{"formula": "Y3Sc2", "sg": "R-3m", "xc": "r2SCAN meta-GGA", "electrons outside the atoms per formula unit": 0.41}
{"formula": "Ba6Pt2S", "sg": "R-3", "xc": "r2SCAN meta-GGA", "electrons outside the atoms per formula unit": 0.12}